1. tetragonal Sc2HfCo3 (No. 123): DFT (r2SCAN) free-carrier plasma energy without interband screening 4.56 eV, lowest plasmon energy ħω_pl 14.40 eV, solar absorptivity of the opaque material 51 %, luminous transmittance of a 10 nm thick film 26 %, bandwidth of hyperbolic dispersion 0.00 eV, mean interband ε″ (800–2500 nm) 13
2. tetragonal ordered SrAg2Sb1.5As0.5 (No. 115): r2SCAN+rVV10 free-carrier plasma energy without interband screening 3.96 eV, minimum unscreened plasma energy over polarizations 1.60 eV, lowest plasmon energy ħω_pl 12.13 eV, solar absorptivity of the opaque material 50 %, bandwidth of hyperbolic dispersion 0.80 eV
3. tetragonal Ba2PtAuN (No. 123): r2SCAN+rVV10 free-carrier plasma energy without interband screening 4.06 eV, minimum unscreened plasma energy over polarizations 3.55 eV, lowest plasmon energy ħω_pl 10.36 eV, LSPR quality factor −ε′/ε″ (λ = 633 nm) 0.64, solar absorptivity of the opaque material 52 %
4. monoclinic Ag6Au5Ga (No. 12): DFT (r2SCAN) free-carrier plasma energy without interband screening 7.13 eV, minimum unscreened plasma energy over polarizations 6.78 eV, LSPR quality factor −ε′/ε″ (λ = 633 nm) 3.5, solar absorptivity of the opaque material 18 %, luminous transmittance of a 10 nm thick film 52 %, bandwidth of hyperbolic dispersion 0.00 eV
5. tetragonal WFe3 (No. 123): DFT (r2SCAN) free-carrier plasma energy without interband screening 4.92 eV, lowest plasmon energy ħω_pl 16.14 eV, LSPR quality factor −ε′/ε″ (λ = 633 nm) 0.00, solar absorptivity of the opaque material 39 %, luminous transmittance of a 10 nm thick film 19 %, bandwidth of hyperbolic dispersion 0.00 eV
6. monoclinic La4RhPtTe2 (No. 10): r2SCAN+rVV10 free-carrier plasma energy without interband screening 2.89 eV, minimum unscreened plasma energy over polarizations 2.75 eV, lowest plasmon energy ħω_pl 12.90 eV, solar absorptivity of the opaque material 61 %, luminous transmittance of a 10 nm thick film 47 %, bandwidth of hyperbolic dispersion 0.00 eV
7. La4Sb2Te (I-42d): r2SCAN+rVV10 free-carrier plasma energy without interband screening 1.86 eV, lowest plasmon energy ħω_pl 13.81 eV, solar absorptivity of the opaque material 53 %, luminous transmittance of a 10 nm thick film 58 %, bandwidth of hyperbolic dispersion 0.00 eV, mean interband ε″ (800–2500 nm) 31
8. orthorhombic As3P (No. 25): DFT (r2SCAN) free-carrier plasma energy without interband screening 2.38 eV, minimum unscreened plasma energy over polarizations 1.52 eV, lowest plasmon energy ħω_pl 18.97 eV, solar absorptivity of the opaque material 44 %, bandwidth of hyperbolic dispersion 0.44 eV